## Ca2Ir4CdSi3 (P-4m2)
r2SCAN results
unit cell volume: 175.9 Å³
number of atoms in the cell: 10

## KMnSe2 (I-4m2)
r2SCAN results
volume of the unit cell: 213.7 Å³
number of formula units Z: 2

## NaCuMnTeSe (P3m1)
PBEsol results
cell volume V (Z = 3): 334.7 Å³

## MoSn2S6 (P-31m)
rev-vdW-DF2 results
unit cell volume: 195.0 Å³
number of atoms in the cell: 9

## CsCl-type AlRu
PBEsol results
conventional cell volume: 26.47 Å³
number of atoms in the cell: 2

## Sc3In5O12 (R-3)
r2SCAN results
cell volume (hexagonal axes): 1520 Å³
number of formula units Z: 6

## Cu2NiSn (P2_1/m)
SevenNet-0 (machine-learned potential) results
conventional cell volume (Z = 2): 110.1 Å³

## RhPSe (P2_13)
r2SCAN results
unit-cell volume (12 atoms): 197.6 Å³
volume per atom: 16.47 Å³

## RuVSe (F-43m)
r2SCAN results
unit cell volume (Z = 4): 196.7 Å³

## RbI2 (I4/mmm)
r2SCAN+rVV10 results
cell volume V: 565.4 Å³
number of atoms in the cell: 12

## β-V2O5
PET-OMAD-S+D3(BJ) (machine-learned potential) results
volume of the unit cell (14 atoms): 153.2 Å³
volume per atom: 10.94 Å³

## Pd2CuBi (P-6m2)
PBEsol results
unit cell volume (4 atoms): 75.33 Å³

## GaAl2P3 (I-4m2)
PET-MAD-S 1.6 (machine-learned potential) results
volume of the conventional unit cell: 245.2 Å³
number of formula units Z: 2

## KSnAs (P6_3mc)
PBEsol results
volume of the conventional unit cell: 185.8 Å³
number of formula units Z: 2

## Cs2KAt3 (P-3m1)
r2SCAN+SOC results
unit cell volume (Z = 1): 347.7 Å³

## ZrCoGe (Pnma)
PET-OMAD-S (machine-learned potential) results
cell volume V (12 atoms): 180.1 Å³

## ScGaN2 (P4/mmm)
PBE results
cell volume V: 43.12 Å³
number of formula units Z: 1

## Ca2SnTe3 (P-3m1)
PET-OMat-S (machine-learned potential) results
volume of the conventional unit cell: 198.8 Å³
number of formula units Z: 1

## Li6Mo2I9Br3 (P-62m)
r2SCAN+D4 results
volume of the unit cell: 599.4 Å³
number of formula units Z: 1

## Ag5Fe3Al2Se10 (Pm)
r2SCAN results
unit cell volume: 485.4 Å³
number of atoms in the cell: 20

## CdZn3S2Se2 (Pm)
Stillinger-Weber (force field) results
cell volume: 180.3 Å³
number of atoms in the cell: 8

## Zr2AgCu3 (P3m1)
PBEsol results
unit cell volume: 95.47 Å³
number of atoms in the cell: 6

## AgAsSe (Pnma)
PET-MAD-S 1.6 (machine-learned potential) results
volume of the unit cell: 308.8 Å³
number of formula units Z: 4

## Au2GeSiS4 (Fmm2)
PBEsol results
volume of the conventional unit cell (32 atoms): 650.6 Å³

## Na2MgZrS4 (P2/m)
PBEsol results
volume of the conventional unit cell: 158.2 Å³
number of atoms in the cell: 8

## LiRh6B (R-3)
r2SCAN results
cell volume (hexagonal axes, 24 atoms): 308.6 Å³
volume per atom: 12.86 Å³

## PbNbO3 (Pm-3m)
PBE results
cell volume (Z = 1): 68.14 Å³

## Al3PO7 (R3m)
BEEF-vdW results
conventional cell volume (hexagonal axes, Z = 3): 344.8 Å³

## ZnInIO6 (P321)
r2SCAN+rVV10 results
volume of the unit cell (27 atoms): 312.9 Å³
volume per atom: 11.59 Å³

## CaInPd2 (P4/mmm)
PET-OMAD-S (machine-learned potential) results
volume of the conventional unit cell (4 atoms): 73.58 Å³

## InGa3Te4 (P3m1)
PET-OMAD-S+D3(BJ) (machine-learned potential) results
unit-cell volume: 231.8 Å³
number of formula units Z: 1

## K2CuMnF8 (P4/m)
r2SCAN results
cell volume (12 atoms): 171.0 Å³